First-principles data

Task: estimate the PW91 result for B2NAs (P-4m2).
Answer: cell volume V (4 atoms) 39.04 Å³

Q: What does GGA-PBEsol give for tetragonal potassium sodium aluminum silicide (KNaAl2Si2) (P4mm)?
A: The cell volume V is 137.4 Å³, the number of formula units Z is 1 and the volume per atom is 22.89 Å³.

Q: What does PET-OMat-S (machine-learned potential) give for orthorhombic Ni5Ag3 intermetallic (Fmmm)?
A: The cell volume V is 425.6 Å³ and the number of atoms in the cell is 32.

Q: What does r2SCAN+U+rVV10 give for alpha-V2O5 (Pmmn)?
A: The cell volume V is 172.9 Å³ and the number of atoms in the cell is 14.

Task: estimate the r2SCAN meta-GGA result for alpha-NbPd3.
Answer: cell volume V 122.1 Å³, number of formula units Z 2 and volume per atom 15.27 Å³

Q: What does r2SCAN+rVV10 give for hexagonal indium telluride (InTe) (P63/mmc)?
A: The cell volume V (Z = 2) is 119.8 Å³.

Q: What does DFT-LDA give for orthorhombic Ta3Nb5 intermetallic (Pmmm)?
A: The cell volume V is 137.5 Å³ and the number of formula units Z is 1.

Task: estimate the PET-OMat-S (machine-learned potential) result for Ba4PtPd (C2/m).
Answer: cell volume V 567.8 Å³ and number of formula units Z 2